* YLuV2O8 (space group I-4m2): TPSS (remark: doubtful: it includes the strain energy of another functional's geometry) alloy formation enthalpy from the I41/amd parent compounds LuVO4 and YVO4 1.736 meV per atom